{"compound": "Hf3O3N2", "space_group": "Cm", "system": "at 300 K", "method": "r²SCAN", "frequency ω at which the normalized cumulative κL of 100 nm grains reaches 50% [1/cm]": 82, "frequency ω at which the normalized cumulative κL of 100 nm grains reaches 90% [1/cm]": 199}
{"compound": "monoclinic Al₄SnS₇", "space_group": "#7", "method": "r²SCAN", "elastic tensor component C44 [GPa]": 19.7, "elastic tensor component C55 [GPa]": 13.0, "elastic tensor component C66 [GPa]": 15.9, "elastic tensor component C15 [GPa]": -0.1, "elastic tensor component C25 [GPa]": -1.0, "elastic tensor component C35 [GPa]": -4.8}
{"compound": "tetragonal ordered Cd₀.₅Zn₀.₅SiP₂", "space_group": "#82", "method": "r²SCAN", "softest optical mode frequency at q = 0 (negative if unstable) [1/cm]": 85.72, "lattice thermal conductivity at 300 K, averaged over x, y and z [W/mK]": 15.61, "lattice thermal conductivity κ⊥ (normal to c) at 300 K [W/mK]": 15.72, "lattice thermal conductivity κL along c at 300 K [W/mK]": 15.37, "directionally averaged lattice thermal conductivity at 300 K without isotope scattering [W/mK]": 16.16}
{"compound": "orthorhombic Ag₃PS₄ (silver thiophosphate)", "space_group": "#31", "method": "r2SCAN, of the electrons alone, at long wavelengths", "refraction index": 2.535, "refractive index anisotropy (Δn)": 0.055}